DFT results

At the r²SCAN level, Ti4VH10 (I4/m) shows a M_tot of 2.61 μB per formula unit. At the GGA-PBEsol level, Al2 Ba1 La9 N8 (P4mm) shows a total magnetic moment per formula unit of 0.00 μB. According to r²SCAN, Ce2PtP2O (C2/m) has a net moment of 0.00 μB/formula unit. According to r2SCAN+U+rVV10, O2 Sn1 Ti1 (P21) has a total spin moment per formula unit of 0.00 μB.